DFT results

Zr3Bi2Te [Cmcm] was studied in r2SCAN meta-GGA, where its elastic constant (C44) equals 43.7 GPa, its elastic constant (C55) equals 68.9 GPa and its elastic constant (C66) equals 70.7 GPa.

Within r2SCAN meta-GGA, Ca₂RhCu₂ [Immm, orthorhombic] is found to have an elastic constant (C44) of 22.0 GPa, an elastic constant (C55) of 12.5 GPa and an elastic constant (C66) of 52.3 GPa.